Within DFT (PBEsol), Na2InScSe4 [I-4] is found to have a formation enthalpy of -1.05 eV/atom.
As measured, AgGaS2 (I-42d) has a formation enthalpy of -302.8 kJ/mol (298 K, EMF). Within HSE06 hybrid DFT, AgGaS2 [P3m1] (remark: doubtful: it includes the strain energy of another functional's geometry) is found to have a formation enthalpy of -0.46 eV/atom.
Hg3MgSe2Te2 [Cmm2] was studied in PET-OMAD-S (machine-learned potential), where its formation enthalpy equals -0.36 eV/atom.
Within DFT (PBEsol), Tl2BaPtO4 [I-4m2] (remark: doubtful: a missing or small moment may come from starting with too little spin, or none) is found to have a formation enthalpy of -1.07 eV/atom.